First-principles data

YAuSnS3 (space group Pnma), at 300 K / r2SCAN / phonon frequency below which 50% of the heat is carried for a grain size of 100 nm 37 cm-1 / phonon frequency below which 90% of the heat is carried for a grain size of 100 nm 146 cm-1
monoclinic Na$_{2}$PuBr$_{2}$Cl$_{4}$ (space group C2/m) / r2SCAN+rVV10 shifted to the HSE06 gap / calculated onset energy in excess of the band gap E$_{g}$ 0.23 eV / direct absorption onset at α = 10 μm⁻¹ 4.31 eV / direct optical absorption coefficient α at λ = 589 nm 0.27 per μm / theoretical maximum power conversion efficiency of a 0.5 μm thick solar cell from direct absorption 15.1 %
orthorhombic CoSn$_{2}$O$_{5}$ (space group Cmcm), (001) surface plane, terminated by CoO over O, from the bulk band edges / r2SCAN+U / surface electron affinity 3.88 eV
orthorhombic Na$_{2}$LiMnAs$_{2}$ (space group Ibam) / r2SCAN / E$_{f}$ -0.65 eV/atom
monoclinic BiCuO$_{2}$ (space group P2$_{1}$/m) / rev-vdW-DF2 / E$_{f}$ -0.99 eV/atom
orthorhombic Sr$_{2}$SnO$_{4}$ (space group Cmce), (110) surface plane, film 5.2 angstroms in thickness / WC / surface electron affinity 2.13 eV
monoclinic La$_{2}$RhSn$_{3}$ (space group Cm) / r2SCAN / density of electronic states at ε$_{F}$ 0.75 per eV per atom
orthorhombic Rb$_{2}$TlS$_{2}$ (space group Cmc2$_{1}$) / r2SCAN+rVV10 / mean atomic volume 32.8 Å³ per atom
trigonal LaSn$_{3}$Si$_{3}$ (space group P3) / r2SCAN / mean atomic volume 24.6 Å³ per atom
Li3P7 (space group P212121), C on P's site, site 4a at 0.03 0.93 0.23, in the growth that favours it most / r2SCAN with HSE06 band edges / defect formation energy ΔH$_{D}$,q (q = +1, E$_{F}$ = E$_{V}$) 2.11 eV / defect formation energy ΔH$_{D}$,q (q = 0, E$_{F}$ = E$_{V}$) 2.58 eV / defect formation energy ΔH$_{D}$,q (q = -1, E$_{F}$ = E$_{V}$) 3.20 eV
Sb in place of Ge at the interface of NiGe(001) on Ge(001), 1.03×10¹⁴ per cm² / r2SCAN (remark: the contact is strongly strained; the reference site may not be converged; an idealized interface; this method failed its lab check) / ΔE$_{seg}$ (bulk Ge → interface) -1.13 eV / E$_{seg}$ (relative to bulk NiGe) -0.69 eV / impurity energy in bulk NiGe relative to bulk germanium -0.44 eV
SrLaIn (space group Pnma) / r2SCAN / −Re(ε)/Im(ε) at a wavelength of 633 nm 0.21 / total solar absorptance of an opaque surface 45 % / light transmittance τ$_{v}$ of a 10 nm layer 28 % / bandwidth of hyperbolic dispersion 0.00 eV / average interband dielectric loss factor ε″ over the 800–2500 nm band 29
LiAgZnIn (space group F-43m) / PBEsol / electronic DOS in a window of about ±0.2 eV centered on the Fermi energy 0.250 states/eV per atom / Fermi-surface average of v$_{F}$ 12.47 10⁵ m/s / isotropic shear modulus μ (Hill approximation) 17.92 GPa / modulus of elasticity (Hill average) 49.38 GPa / elastic tensor component C$_{11}$ 70.00 GPa / elastic tensor component C$_{12}$ 65.80 GPa
tetragonal Cu$_{2}$ZnO$_{4}$ (space group I4$_{1}$/a) / HSE06 / calculated band gap 2.02 eV
orthorhombic CsTbZnTeSe$_{2}$ (space group Cmcm) / r2SCAN+rVV10 shifted to the HSE06 gap / index of refraction for a-polarized light (589 nm) 2.57 / index of refraction along b at a wavelength of 589 nm 2.38 / refractive index at 589 nm for light polarized along c 2.57
tetragonal Zr$_{2}$Pt$_{2}$GaSb (space group I$\bar{4}$2d), N-on-Sb substitution, growth conditions giving the lowest defect formation energy / r2SCAN with HSE06 band edges / formation energy with the Fermi level at midgap 5.34 eV
Fe2USi2 (100) (space group #139), film thickness 3.9 Å / SOGGA / electronic DOS in a window of about ±0.2 eV centered on the Fermi energy 0.800 states/eV per atom / maximum atom-resolved spin moment 0.001 μ_B
MnSi2Bi (space group C2/m) / r2SCAN+rVV10 / mean atomic volume 17.4 Å³ per atom
monoclinic Ti$_{10}$Nb$_{4}$Ga (space group C2/m) / r2SCAN / Ti 3d electron count per atom (filled states) 2.9 / band center ε_3d − E$_{F}$ of occupied Ti states -1.20 eV / Nb 4d electron count per atom (filled states) 4.5 / band center ε_4d − E$_{F}$ of occupied Nb states -1.52 eV / Ga 4s electron count per atom (filled states) 1.2 / band center ε_4s − E$_{F}$ of occupied Ga states -6.75 eV
TiO2 (space group P42/nmc), (001) surface / r2SCAN (remark: perhaps lowered by a distortion) / surface energy 0.62 J m-2; vs experimental value: TiO2 (rutile, P42/mnm): mean surface energy = 2.2 J/m² (anhydrous surface)
trigonal CrHfAs$_{2}$ (space group P$\bar{3}$m1) / optPBE-vdW / net magnetization 0.00 μ_B/atom
tetragonal Ca$_{2}$CuFeO$_{3}$Se (space group P4/nmm) / r2SCAN and PBEsol+U / centre of the most intense infrared absorption band 298 cm-1 / absolute infrared intensity of the most intense band 1697 km/mol / IR intensity summed over all modes 6352 km/mol / frequency of the highest polar LO mode 736 cm-1
rhombohedral GaF$_{3}$ (space group R$\bar{3}$c) / PBEsol (remark: without LO-TO splitting) / highest-frequency Γ mode without LO–TO splitting 641 cm-1
α-AlF$_{3}$, T = 300 K / r2SCAN / median MFP of heat-carrying phonons 13 nm / median group velocity v$_{g}$ of the heat carriers 3.5 km s⁻¹ / median phonon scattering time for heat-carrying modes 4.2 ps